Compound  Space group  System  Functional  Surface energy [J/m2]
Ba5Nb4O15  No. 164  (10-10) surface plane, top layer half a layer of O, then Ba2NbO2  r2SCAN  0.9